scheelite-type BaWO4 (space group I41/a), (101) surface, ending in Ba over O, from the bulk band edges by DFT-HSE06 => surface ionisation energy 6.66 eV